DFT results

* Dy3Ni6Al2 [Im-3m, #229]: r²SCAN unit-cell volume 693.0 Å³, number of atoms in the cell 44, volume per atom 15.75 Å³
* KCN [P21/m]: r²SCAN unit cell volume (Z = 2) 116.2 Å³
* GdIn3Ga8F36 [P321, #150]: r²SCAN unit cell volume 614.4 Å³, number of formula units Z 1, volume per atom 12.80 Å³
* lithium niobate-type ZnGeO3: GGA-PBE conventional cell volume (hexagonal axes) 298.1 Å³, number of formula units Z 6